Within r2SCAN meta-GGA, Sr2PtAgAl4 (Amm2) is found to have an energy above hull of 39 meV/atom, a cohesive energy of 3.88 eV/atom, a states at Fermi level of 0.43 per eV per atom, an unenhanced Sommerfeld coefficient of 8.00 mJ/(mol K²), a density of 5.30 g/cm³ and a formation energy with spin-orbit coupling of -0.569 eV/atom.

Within r2SCAN meta-GGA, Pt5GaAs (P4/mmm) is found to have an energy above hull of 20 meV/atom, a cohesive energy of 5.26 eV/atom, a states at Fermi level of 0.16 per eV per atom, an unenhanced Sommerfeld coefficient of 2.66 mJ/(mol K²), a density of 16.88 g/cm³ and a formation energy with spin-orbit coupling of -0.343 eV/atom.